Computed values

At the SevenNet-l3i5+D3(BJ) (machine-learned potential) level, CaIn2O4 [Cmcm, No. 63] shows a unit-cell volume (28 atoms) of 359.6 Å³.
According to r²SCAN, Sr3AsFBr2 [P4/mmm, No. 123] has a unit-cell volume (7 atoms) of 227.5 Å³.